Computed values

DFT-r2SCAN gives MgRhPdSb (F-43m) an energy above the ground-state hull of 109 meV per atom, a cohesive energy of 3.97 eV per atom, a N(EF) of 0.60 per eV per atom, a band value of the electronic specific heat coefficient of 5.68 mJ/(mol K²), a volumetric mass density of 9.03 g/cm3 and a heat of formation with spin-orbit effects included of -0.514 eV per atom.
DFT-r2SCAN gives Ga5CuCo4 (P4/mmm, tetragonal) an energy above the ground-state hull of 35 meV per atom, a cohesive energy of 3.85 eV per atom, a N(EF) of 0.31 per eV per atom, a band value of the electronic specific heat coefficient of 7.3 mJ/(mol K²) and a volumetric mass density of 9.00 g/cm3.
DFT-r2SCAN gives SnCu5Pt6 (Immm, orthorhombic) an energy above the ground-state hull of 1 meV per atom, a cohesive energy of 5.00 eV per atom, a N(EF) of 0.40 per eV per atom, a band value of the electronic specific heat coefficient of 11.3 mJ/(mol K²), a volumetric mass density of 15.77 g/cm3 and a heat of formation with spin-orbit effects included of -0.236 eV per atom.
DFT-r2SCAN gives In4Co2Sc3 (P-6, hexagonal) an energy above the ground-state hull of 14 meV per atom, a cohesive energy of 3.86 eV per atom, a N(EF) of 0.42 per eV per atom, a band value of the electronic specific heat coefficient of 8.91 mJ/(mol K²) and a volumetric mass density of 6.86 g/cm3.
DFT-r2SCAN predicts that Zn5Ag2Ba5 (C2/m, monoclinic) has an energy above the ground-state hull of 68 meV per atom, a cohesive energy of 2.11 eV per atom, a N(EF) of 0.68 per eV per atom, a band value of the electronic specific heat coefficient of 19.3 mJ/(mol K²) and a volumetric mass density of 5.19 g/cm3.
DFT-r2SCAN gives AuRh8B5 (C2/m, monoclinic) an energy above the ground-state hull of 62 meV per atom, a cohesive energy of 5.84 eV per atom, a N(EF) of 0.45 per eV per atom, a band value of the electronic specific heat coefficient of 14.7 mJ/(mol K²), a volumetric mass density of 10.76 g/cm3 and a heat of formation with spin-orbit effects included of -0.273 eV per atom.
DFT-r2SCAN predicts that Nb2EuK2O7 (I4/mmm, tetragonal) has an energy above the ground-state hull of 0.0 meV per atom, a cohesive energy of 5.94 eV per atom, a N(EF) of 0.31 per eV per atom, a band value of the electronic specific heat coefficient of 8.9 mJ/(mol K²) and a volumetric mass density of 5.10 g/cm3.
DFT-r2SCAN predicts that Al3La (P6_3/mmc, hexagonal) has an energy above the ground-state hull of 52 meV per atom, a cohesive energy of 4.11 eV per atom, a N(EF) of 0.47 per eV per atom, a band value of the electronic specific heat coefficient of 4.44 mJ/(mol K²) and a volumetric mass density of 4.32 g/cm3.
DFT-r2SCAN predicts that HgNa3Cs (P2_1/m, monoclinic) has an energy above the ground-state hull of 10 meV per atom, a cohesive energy of 0.99 eV per atom, a N(EF) of 0.50 per eV per atom, a band value of the electronic specific heat coefficient of 5.85 mJ/(mol K²), a volumetric mass density of 3.11 g/cm3 and a heat of formation with spin-orbit effects included of -0.128 eV per atom.
DFT-r2SCAN predicts that Y2Pt8B (Amm2) has an energy above the ground-state hull of 32 meV per atom, a cohesive energy of 6.30 eV per atom, a N(EF) of 0.40 per eV per atom, a band value of the electronic specific heat coefficient of 10.4 mJ/(mol K²), a volumetric mass density of 15.4 g/cm3 and a heat of formation with spin-orbit effects included of -0.824 eV per atom.
DFT-r2SCAN gives Sn3AuSr2 (Cm, monoclinic) an energy above the ground-state hull of 86 meV per atom, a cohesive energy of 3.42 eV per atom, a N(EF) of 0.51 per eV per atom, a band value of the electronic specific heat coefficient of 7.26 mJ/(mol K²), a volumetric mass density of 7.08 g/cm3 and a heat of formation with spin-orbit effects included of -0.628 eV per atom.
DFT-r2SCAN gives InNi4Mg (F-43m, cubic) an energy above the ground-state hull of 25 meV per atom, a cohesive energy of 3.92 eV per atom, a N(EF) of 0.89 per eV per atom, a band value of the electronic specific heat coefficient of 12.66 mJ/(mol K²) and a volumetric mass density of 7.89 g/cm3.
r²SCAN+U predicts that Bi2CeO4Cl (P4/mmm, tetragonal) has an energy above the ground-state hull of 1 meV per atom, a N(EF) of 0.27 per eV per atom, a band value of the electronic specific heat coefficient of 5.12 mJ/(mol K²), a volumetric mass density of 7.80 g/cm3 and a D(EF) with spin-orbit interaction of 0.31 per eV per atom.
DFT-r2SCAN gives AgPt2Sr5 (I4/mcm, tetragonal) an energy above the ground-state hull of 2 meV per atom, a cohesive energy of 3.51 eV per atom, a N(EF) of 0.62 per eV per atom, a band value of the electronic specific heat coefficient of 11.68 mJ/(mol K²), a volumetric mass density of 6.01 g/cm3 and a heat of formation with spin-orbit effects included of -0.576 eV per atom.
r²SCAN+rVV10 gives InAu2GeTe4 (I-4, tetragonal) an energy above the ground-state hull of 133 meV per atom, a cohesive energy of 3.10 eV per atom, a N(EF) of 0.46 per eV per atom, a band value of the electronic specific heat coefficient of 8.56 mJ/(mol K²), a volumetric mass density of 7.03 g/cm3 and a heat of formation with spin-orbit effects included of -0.043 eV per atom.
DFT-r2SCAN predicts that In2Au2Y3 (Cmmm, orthorhombic) has an energy above the ground-state hull of 61 meV per atom, a cohesive energy of 4.21 eV per atom, a N(EF) of 0.56 per eV per atom, a band value of the electronic specific heat coefficient of 9.24 mJ/(mol K²), a volumetric mass density of 8.66 g/cm3 and a heat of formation with spin-orbit effects included of -0.799 eV per atom.
DFT-r2SCAN gives Fe2RhSn (F-43m) an energy above the ground-state hull of 109 meV per atom, a cohesive energy of 4.64 eV per atom, a N(EF) of 0.60 per eV per atom, a band value of the electronic specific heat coefficient of 5.68 mJ/(mol K²), a volumetric mass density of 9.63 g/cm3 and a heat of formation with spin-orbit effects included of -0.132 eV per atom.
DFT-r2SCAN gives Ti6CN (C2/m, monoclinic) an energy above the ground-state hull of 60 meV per atom, a cohesive energy of 5.84 eV per atom, a N(EF) of 0.66 per eV per atom, a band value of the electronic specific heat coefficient of 12.48 mJ/(mol K²) and a volumetric mass density of 4.57 g/cm3.
DFT-r2SCAN gives ZnAuCuMn (F-43m, cubic) an energy above the ground-state hull of 74 meV per atom, a cohesive energy of 3.16 eV per atom, a N(EF) of 0.35 per eV per atom, a band value of the electronic specific heat coefficient of 3.36 mJ/(mol K²), a volumetric mass density of 11.06 g/cm3 and a heat of formation with spin-orbit effects included of -0.169 eV per atom.
DFT-r2SCAN gives AuPd3O6 (Cmmm, orthorhombic) an energy above the ground-state hull of 38 meV per atom, a cohesive energy of 3.68 eV per atom, a N(EF) of 0.23 per eV per atom, a band value of the electronic specific heat coefficient of 5.5 mJ/(mol K²), a volumetric mass density of 8.72 g/cm3 and a heat of formation with spin-orbit effects included of -0.406 eV per atom.
DFT-r2SCAN predicts that D023 TlPd3 has an energy above the ground-state hull of 0.0 meV per atom, a cohesive energy of 3.84 eV per atom, a N(EF) of 0.20 per eV per atom, a band value of the electronic specific heat coefficient of 1.88 mJ/(mol K²), a volumetric mass density of 13.15 g/cm3 and a heat of formation with spin-orbit effects included of -0.252 eV per atom.
DFT-r2SCAN predicts that Al2CuLa2 (C2/m, monoclinic) has an energy above the ground-state hull of 49 meV per atom, a cohesive energy of 4.16 eV per atom, a N(EF) of 0.72 per eV per atom, a band value of the electronic specific heat coefficient of 8.50 mJ/(mol K²) and a volumetric mass density of 5.51 g/cm3.
r²SCAN+rVV10 gives ZrTeSeS (P2_1/m, monoclinic) an energy above the ground-state hull of 53 meV per atom, a cohesive energy of 4.77 eV per atom, a N(EF) of 0.06 per eV per atom, a band value of the electronic specific heat coefficient of 0.52 mJ/(mol K²), a volumetric mass density of 5.58 g/cm3 and a heat of formation with spin-orbit effects included of -1.207 eV per atom.
DFT-r2SCAN predicts that Mo2NiPd8 (C2/m) has an energy above the ground-state hull of 54 meV per atom, a cohesive energy of 4.46 eV per atom, a N(EF) of 0.81 per eV per atom, a band value of the electronic specific heat coefficient of 21.0 mJ/(mol K²) and a volumetric mass density of 11.36 g/cm3.
DFT-r2SCAN predicts that PdLaGeN (P4/nmm, tetragonal) has an energy above the ground-state hull of 0.0 meV per atom, a cohesive energy of 5.21 eV per atom, a N(EF) of 0.41 per eV per atom, a band value of the electronic specific heat coefficient of 3.84 mJ/(mol K²) and a volumetric mass density of 7.85 g/cm3.
r²SCAN+rVV10 predicts that Pd2Ba6As (C2/m, monoclinic) has an energy above the ground-state hull of 53 meV per atom, a cohesive energy of 3.42 eV per atom, a N(EF) of 0.47 per eV per atom, a band value of the electronic specific heat coefficient of 9.90 mJ/(mol K²) and a volumetric mass density of 4.28 g/cm3.
r²SCAN+rVV10 gives Y4As3 (R-3m, rhombohedral) an energy above the ground-state hull of 51 meV per atom, a cohesive energy of 5.31 eV per atom, a N(EF) of 0.44 per eV per atom, a band value of the electronic specific heat coefficient of 7.21 mJ/(mol K²) and a volumetric mass density of 5.16 g/cm3.
DFT-r2SCAN gives Rh5Al6 (Immm) an energy above the ground-state hull of 24 meV per atom, a cohesive energy of 5.50 eV per atom, a N(EF) of 0.29 per eV per atom, a band value of the electronic specific heat coefficient of 7.6 mJ/(mol K²) and a volumetric mass density of 7.25 g/cm3.
DFT-r2SCAN predicts that Fe2NbSc (Fm-3m, cubic) has an energy above the ground-state hull of 173 meV per atom, a cohesive energy of 4.90 eV per atom, a N(EF) of 0.62 per eV per atom, a band value of the electronic specific heat coefficient of 5.88 mJ/(mol K²) and a volumetric mass density of 6.96 g/cm3.
DFT-r2SCAN predicts that MoW2 (P-3m1, trigonal) has an energy above the ground-state hull of 6 meV per atom, a cohesive energy of 7.19 eV per atom, a N(EF) of 0.44 per eV per atom, a band value of the electronic specific heat coefficient of 3.09 mJ/(mol K²), a volumetric mass density of 16.22 g/cm3 and a heat of formation with spin-orbit effects included of 0.009 eV per atom.
DFT-r2SCAN gives CaLaRh2Al4 (Amm2) an energy above the ground-state hull of 6 meV per atom, a cohesive energy of 4.69 eV per atom, a N(EF) of 0.40 per eV per atom, a band value of the electronic specific heat coefficient of 7.60 mJ/(mol K²) and a volumetric mass density of 5.08 g/cm3.
DFT-r2SCAN predicts that ScSmSi (I4/mmm, tetragonal) has an energy above the ground-state hull of 0.0 meV per atom, a N(EF) of 0.52 per eV per atom, a band value of the electronic specific heat coefficient of 3.66 mJ/(mol K²), a volumetric mass density of 5.20 g/cm3 and a total magnetization excluding 4f moments of 0.96 μB per formula unit.